Ca3ZnGe3 (space group Imm2), spin-orbit: if heavy by phonons alone in r2SCAN, at 300 K -> phonon-limited resistivity at 300 K 66.43 μΩ cm, mean free path of electrons at 300 K in r2SCAN, with any correction for spin-orbit coupling 5.9 nm
Sc3AsTe2 (space group R-3m), spin-orbit: if heavy by the Boltzmann equation for a metal (on r2SCAN's electron-phonon coupling, with PBEsol's spin-orbit correction) -> phonon-limited resistivity at 300 K 38.12 μΩ cm, phonon-limited resistivity at 300 K along the best direction in r2SCAN, with any correction for spin-orbit coupling 34.15 μΩ cm, ratio of the highest to the lowest resistivity by direction in r2SCAN, with any correction for spin-orbit coupling 1.45, mean free path of electrons at 300 K in r2SCAN, with any correction for spin-orbit coupling 4.9 nm, Drude lifetime of the electrons at 300 K in r2SCAN, with any correction for spin-orbit coupling 11.8 fs, resistivity at 300 K of a square wire 8 nm wide in r2SCAN, with any correction for spin-orbit coupling 50.7 μΩ cm
hexagonal GaNb₄C₂ (space group P6₃/mmc, No. 194), spin-orbit: if heavy by phonons alone in r2SCAN, at 300 K -> phonon-limited resistivity at 300 K 20.89 μΩ cm, mean free path of electrons at 300 K 11.6 nm